DFT results

| Formula | Symmetry | Functional | K0 [GPa] |
|---|---|---|---|
| Cd3In3As2PSe3 | Cm | DFT (r2SCAN) | 56 |